First-principles data

r2SCAN meta-GGA gives orthorhombic lanthanum gallate (T = 600 K) a median phonon MFP for thermal transport of 8.6 nm, a median v_g (heat carriers) of 2.9 km s⁻¹ and a median relaxation time τ of the heat carriers of 2.9 ps.
r2SCAN meta-GGA gives BaPr2In2O7 (P42/mnm) (at 300 K) a median phonon MFP for thermal transport of 33 nm, a median v_g (heat carriers) of 2.5 km s⁻¹ and a median relaxation time τ of the heat carriers of 13 ps.
r2SCAN+rVV10 predicts that trigonal In2Ca2S5 (P-3m1, No. 164) (T = 300 K) has a median phonon MFP for thermal transport of 41 nm, a median v_g (heat carriers) of 2.2 km s⁻¹ and a median relaxation time τ of the heat carriers of 19 ps.
r2SCAN+rVV10 predicts that tetragonal ordered Hg0.5Zn0.5Te (P-4m2, No. 115) (T = 300 K) has a median phonon MFP for thermal transport of 13 nm, a median v_g (heat carriers) of 1.4 km s⁻¹ and a median relaxation time τ of the heat carriers of 8.1 ps.
r2SCAN+rVV10 predicts that monoclinic MnAsSe4 (C2/m, No. 12) (T = 300 K) has a median phonon MFP for thermal transport of 41 nm, a median v_g (heat carriers) of 2.3 km s⁻¹ and a median relaxation time τ of the heat carriers of 15 ps.
r2SCAN meta-GGA predicts that orthorhombic Cu2SiSe2S (Cmc21, No. 36) (T = 300 K) has a median phonon MFP for thermal transport of 190 nm, a median v_g (heat carriers) of 2.4 km s⁻¹ and a median relaxation time τ of the heat carriers of 65 ps.
r2SCAN+rVV10 gives cubic Na3SbSe3 (P213, No. 198) (T = 300 K) a median phonon MFP for thermal transport of 11 nm, a median v_g (heat carriers) of 1.7 km s⁻¹ and a median relaxation time τ of the heat carriers of 5.6 ps.
r2SCAN meta-GGA gives Rb4CuSi2O7 (P-1) (at 300 K) a median phonon MFP for thermal transport of 3.7 nm and a median v_g (heat carriers) of 2.1 km s⁻¹.
r2SCAN+U predicts that monoclinic V3MnO8 (Cm, No. 8) (T = 600 K) has a median phonon MFP for thermal transport of 12 nm, a median v_g (heat carriers) of 3.4 km s⁻¹ and a median relaxation time τ of the heat carriers of 2.6 ps.
r2SCAN meta-GGA gives monoclinic ZrO2 (P21/c) (at 600 K) a median phonon MFP for thermal transport of 9.5 nm, a median v_g (heat carriers) of 3.6 km s⁻¹ and a median relaxation time τ of the heat carriers of 2.5 ps.
r2SCAN meta-GGA gives orthorhombic CuLaO3 (Ama2, No. 40) (T = 600 K) a median phonon MFP for thermal transport of 34 nm, a median v_g (heat carriers) of 2.8 km s⁻¹ and a median relaxation time τ of the heat carriers of 10 ps.
r2SCAN meta-GGA predicts that cubic Co5LiS8 (F-43m, No. 216) (T = 300 K) has a median phonon MFP for thermal transport of 160 nm, a median v_g (heat carriers) of 3.1 km s⁻¹ and a median relaxation time τ of the heat carriers of 37 ps.
r2SCAN meta-GGA predicts that orthorhombic GaCu2TbSr2O7 (Ima2, No. 46) (T = 600 K) has a median phonon MFP for thermal transport of 4.6 nm, a median v_g (heat carriers) of 2.6 km s⁻¹ and a median relaxation time τ of the heat carriers of 2.1 ps.
r2SCAN meta-GGA gives ZnPtF6 (P-31c) (at 600 K) a median phonon MFP for thermal transport of 10 nm, a median v_g (heat carriers) of 2.0 km s⁻¹ and a median relaxation time τ of the heat carriers of 4.8 ps.
r2SCAN meta-GGA gives tetragonal Au2Nb3 (I4/mmm, No. 139) (T = 600 K) a median phonon MFP for thermal transport of 12 nm, a median v_g (heat carriers) of 1.9 km s⁻¹ and a median relaxation time τ of the heat carriers of 6.8 ps.
r2SCAN meta-GGA gives orthorhombic SnGd2S5 (Pbam, No. 55) (T = 300 K) a median phonon MFP for thermal transport of 22 nm, a median v_g (heat carriers) of 2.3 km s⁻¹ and a median relaxation time τ of the heat carriers of 9.6 ps.